DFT results

PdThTe2 [P3m1]; r²SCAN+rVV10 shifted to the HSE06 gap; refractive index at 589 nm (across c) 3.86; refractive index at 589 nm (along c) 3.61
CsAtF [I4/mmm]; r²SCAN+rVV10 shifted to the HSE06 gap; refractive index at 589 nm (across c) 1.79; refractive index at 589 nm (along c) 2.44
Na6MgO4 [P63mc]; r²SCAN shifted to the HSE06 gap; refractive index at 589 nm (across c) 1.66; refractive index at 589 nm (along c) 1.65
Fr5CuO2Se [P4/mmm]; r²SCAN+rVV10 shifted to the HSE06 gap; refractive index at 589 nm (across c) 2.02; refractive index at 589 nm (along c) 2.04
RbPb2YCl8 [P2/m]; r²SCAN+rVV10 shifted to the HSE06 gap; refractive index at 589 nm (at 32° from c) 1.84; refractive index at 589 nm (at 32° from a) 1.90; refractive index at 589 nm (along b) 1.91
HgAl2S4 [I-4]; r²SCAN shifted to the HSE06 gap; refractive index at 589 nm (across c) 2.42; refractive index at 589 nm (along c) 2.35
Li2NdErSe4 [P2/m]; r²SCAN shifted to the HSE06 gap; refractive index at 589 nm (nearly perpendicular to the bc plane) 2.58; refractive index at 589 nm (along b) 2.73; refractive index at 589 nm (at 3° from c) 2.74
maricite NaMnPO4 [Pnma]; r²SCAN+U shifted to the HSE06 gap; refractive index at 589 nm (along a) 1.67; refractive index at 589 nm (along b) 1.68; refractive index at 589 nm (along c) 1.68; vs experimental value: refractive index 1.671 (natrophilite, at 589 nm, least principal value)
Bi4TeS5 [C2/m]; r²SCAN+rVV10 shifted to the HSE06 gap; refractive index at 589 nm (along b) 3.70; refractive index at 589 nm (at 6° from c) 3.74; refractive index at 589 nm (nearly perpendicular to the bc plane) 4.20
YFe2O4 [P-1]; r²SCAN+U shifted to the HSE06 gap; refractive index at 589 nm (at 30° from b) 1.61; refractive index at 589 nm (at 42° from a) 2.22; refractive index at 589 nm (at 54° from a) 2.53
RbPaTiO5 [C2/c]; r²SCAN shifted to the HSE06 gap; refractive index at 589 nm (at 3° from a) 1.88; refractive index at 589 nm (nearly perpendicular to the ab plane) 1.93; refractive index at 589 nm (along b) 1.94
Rb3BaMg2H9 [P-3m1]; r²SCAN shifted to the HSE06 gap; refractive index at 589 nm (across c) 1.82; refractive index at 589 nm (along c) 1.84